Simulation summary

Formula, Space group, Case, Theory, Remark, Result
Ba4HfGe3O12, P4/mmm, -, PBEsol, doubtful, hole mass (harmonic mean over directions) 1.141 m_e
K2CrSnBr6, P21/c, -, r2SCAN+U+rVV10, -, nearest neighbours (Cr–Br) 2.55 Å; nearest neighbours (Sn–Br) 2.92 Å; nearest neighbours (K–Br) 3.26 Å
orthorhombic ordered InP₀.₄Sb₀.₆(010) slab, "Immm, orthorhombic", t_film = 5.8 Å, HSE06, -, theoretical band gap 0.00 eV
monoclinic Sc₄AuPSe₂, "P2/m, monoclinic", -, r2SCAN, "metallic, and in good metals electrons carry most of the heat", bulk over shear modulus 2.13; longitudinal sound speed 4.98 km/s; transverse sound speed 2.67 km/s; mean sound speed 2.99 km/s; Debye temperature 326 K; minimum lattice thermal conductivity 0.77 W/(m K)